Q: What does DFT-r2SCAN give for the (100) face of Mn₂HoSi₂ (space group I4/mmm, no. 139) (3.8 Å thick film) (remark: doubtful: the cell isn't fully relaxed)?
A: The density of states within about 0.2 eV of the Fermi energy is 0.968 states/eV per atom, the spin polarization near the Fermi level is -33.30 % and the highest spin magnetic moment among all atomic sites is 3.794 μ_B.

Q: What does DFT-r2SCAN give for FeNi12Al3 (space group P4/mmm)?
A: The formation energy per atom is -0.4 eV per atom.

Task: estimate the DFT-PBEsol result for a slab model of the (100) surface of PdMnYSi₂ (≈8 Å thick, Mn → Fe substitution at the outermost Mn sites) (remark: doubtful).
Answer: calculated VBM–CBM gap 0.0 eV

Q: What does DFT-r2SCAN give for Ba2MgIrO6 (space group R-3m)?
A: The energy gain ΔE of the spin-spiral (SS) state vs. the lowest collinear state is 1.5 meV per magnetic atom, the twist rate of the spin spiral is 244 ° per nm, the spin-spiral wavelength λ is 15 angstrom and the canting angle from collinear alignment of the spin spiral's closest spins that rotate relative to each other is 70 °.

Q: What does DFT-HSE06 give for AlGdO₃ perovskite?
A: The phonon MFP at 50% of cumulative κL at 300 K from the HSE06 Boltzmann transport equation is 90.0 nm and the 4ph share of the total scattering rate of heat-carrying phonons at 300 K (HSE06 phonon BTE) is 4.6 %.

Task: estimate the r2SCAN with HSE06 band edges result for a zinc-on-indium antisite in AlInZnO₄ (space group Cmcm, no. 63) (remark: further charges may be stable).
Answer: acceptor ionization energy (0/−1) 1.15 eV and transition level ε(0/−1) measured down from the CBM 2.18 eV

Q: What does DFT-r2SCAN give for PuTh₂Na₃N₆ (space group C2/m, no. 12)?
A: The μ0M is 0.061 T.

Q: What does DFT-HSE06 give for hexagonal MgRbF₃?
A: The electronic part of the relative permittivity (εel) is 2.06, the refraction index is 1.44, the birefringence Δn is 0.002, the reflectivity below the band gap is 0.032 and the electronic polarizability αe is 4.34 Å³ per formula unit.

Task: estimate the DFT (LDA) result for TiTaGe (space group P4/nmm) (remark: doubtful: it includes the strain energy of another functional's geometry).
Answer: formation energy per atom -0.5 eV per atom

Task: estimate the DFT-r2SCAN result for CoFeSi (space group P3̄m1, no. 164).
Answer: maximum atomic magnetic moment μ_max 2.92 μ_B, μ0M 1.09 T, abs(P(EF)) 100 % and FM stabilisation energy against the most favourable competing order 69 meV per magnetic atom

Q: What does DFT-r2SCAN give for MgCu₂F₈ (space group P2₁/c, no. 14)?
A: The formation energy per atom is -2.2 eV per atom.

Q: What does DFT-r2SCAN give for MoCaB₄ (space group P6/mmm, no. 191)?
A: The perceptual lightness L* is 72, the CIE a* is 1, the color parameter b* is 3 and the CIELAB chroma C* is 3.